Calculated properties

* film of CuI(110) [F-43m] on Si(110) [Fd-3m], fit 2: r²SCAN+rVV10 work of separation (WoS) 1.05 J/m2, shortest distance across the interface 2.31 angstrom, potential step due to the interface dipole -0.315 eV
* monolayer LaOCl stacked on monolayer Mo0.25W0.75Se2: r²SCAN+rVV10 with HSE06 band edges conduction band offset (LaOCl relative to Mo0.25W0.75Se2) 1.41 eV